[r²SCAN+rVV10 and r²SCAN] BeSiSb2 (space group I-42d, No. 122): position of the strongest Raman peak = 486 cm⁻¹, strongest Raman peak area as % of total spectral area = 26, scattering efficiency of the most intense Raman band = 7300 ×10⁻⁹ per cm per sr, total Raman scattering efficiency = 28000 ×10⁻⁹ per cm per sr, average electronic contribution to the dielectric constant = 12.12